Calculated properties

Q: What does HSE06 give for Ag5Br5F2 in C2/m, no. 12?
A: The calculated bandgap is 0.00 eV.

Task: estimate the r2SCAN result for Ba2F2GeS3 in Pnma, no. 62.
Answer: volume per atom 23.0 Å^3/atom

Task: estimate the r2SCAN+rVV10 with HSE06 band edges result for Sb on Sn's site in Janus SnSeS in P3m1 (in the growth that favours it most).
Answer: formation energy in the +1 charge state with the Fermi level at the valence band maximum -0.47 eV

Task: estimate the r2SCAN result for CHf8N4 in R-3m, no. 166.
Answer: 400–700 nm absorption cross section per volume of a sphere in water in the small-particle limit 17 μm²/μm³ and 700–1350 nm absorption cross section per volume of a sphere in water in the small-particle limit 5.3 μm²/μm³

Q: What does r2SCAN give for L12 Al3Sc?
A: The lightness in the CIE L*a*b* color space is 83, the CIELAB a* (+ red, − green) is -3, the CIELAB b* is 0.00 and the metric chroma C*ab is 3.

Q: What does r2SCAN give for Heusler Fe2GeMn?
A: The mean atoms-in-molecules (AIM) charge on Fe is 0.00 e, the mean atoms-in-molecules (AIM) charge on Mn is 0.41 e and the mean atoms-in-molecules (AIM) charge on Ge is -0.40 e.

Task: estimate the r2SCAN+U result for Mn3O10Si3 in C2/c, no. 15.
Answer: net spin moment 0.00 μB per atom

Task: estimate the r2SCAN+U result for CrInMgO4 in P4122, no. 91.
Answer: mean onsite force constant of the magnesium atoms 173 N/m, mean onsite force constant of the indium atoms 300 N/m, mean onsite force constant of the chromium atoms 363 N/m and mean onsite force constant of the oxygen atoms 210 N/m

Task: estimate the HSE06 result for a 2D slab of Cl2MnO2Sn2.
Answer: calculated largest energy gap near the Fermi level 3.261 eV, calculated E_LUMO − E_HOMO 3.261 eV and largest local spin magnetic moment μ_spin 4.556 μB

Task: estimate the r2SCAN+rVV10 result for Bi3K3S8Ti in R-3m, no. 166.
Answer: volume per atom 27.1 Å^3/atom

Q: What does r2SCAN's bands fitted to HSE06's (with spin-orbit coupling) give for In4Se3 in Pnnm, no. 58 (temperature: 600, bands: hse06, carriers: electrons, doping: 19)?
A: The HSE06+SOC band gap of the bands used is 0.59 eV.

Task: estimate the r2SCAN result for AuCuInNi in F-43m, no. 216.
Answer: bulk modulus B0 149 GPa

Q: What does r2SCAN give for MgAl2TeS6 in C2/c?
A: The calculated direct band gap with SOC is 1.84 eV.

Q: What does r2SCAN+rVV10 give for the 121Sb Mössbauer spectrum of KSb in P21/c?
A: The average Mössbauer isomer shift (IS) referenced to InSb is -0.38 mm/s.

Task: estimate the r2SCAN result for AlRhRuSc in Pmmm, no. 47.
Answer: Drude plasma frequency 5.37 eV, Fermi velocity vF (rms) 6.55 ×10⁵ m/s, ρ·λ 11.6 ×10⁻¹⁶ Ω m², ħω_p,min 5.15 eV, largest principal plasma frequency 5.47 eV and product of bulk resistivity and mean free path (ρ0λ) along the optimal axis 10.5 ×10⁻¹⁶ Ω m²

Task: estimate the r2SCAN result for Cu2O4Y in C2/c, no. 15.
Answer: calculated density 6.13 g/cm^3, E_hull (compound itself excluded from the hull) -47 meV atom⁻¹ and cohesive energy Ec 5.23 eV/atom

Task: estimate the r2SCAN+rVV10 with HSE06 band edges result for N_{S} in Cs2Ni3S4 in P63/mmc, no. 194 (site 4e at 0 0 0.15, in the growth that favours it most).
Answer: E_form (EF at midgap) 2.24 eV

Task: estimate the PET-OMAD-S (machine-learned potential) result for Ba2CuGe2Zn in P-6m2, no. 187.
Answer: softest optical mode frequency at q = 0 (negative if unstable) 59.04 cm-1

Task: estimate the r2SCAN result for Cu3SiY3 in C2/m, no. 12.
Answer: ε2^inter(3 eV) 8.1 and ε2^inter(5 eV) 6.8

Task: estimate the PBEsol result for Cs3O8W in I-42m, no. 121.
Answer: ΔEf -1.24 eV/atom

Q: What does r2SCAN give for delafossite CrO2Pd?
A: The volume per atom is 11.2 Å^3/atom.

Q: What does r2SCAN+rVV10 give for AgIn2PSe2 in I-4m2, no. 119?
A: The volume per atom is 26.9 Å^3/atom.

Task: estimate the r2SCAN+U and HSE06 result for delafossite AgCrO2 in R-3m.
Answer: frequency of the strongest IR mode 489 cm-1, IR intensity of the most intense mode 1711 km/mol, total infrared intensity 2310 km/mol and wavenumber of the highest-lying longitudinal polar phonon 701 cm-1

Q: What does r2SCAN give for K2SiZn in Cmcm, no. 63?
A: The energy above hull (E_hull) is 0.0 meV atom⁻¹, the cohesive energy Ec is 2.06 eV/atom and the calculated density is 2.34 g/cm^3.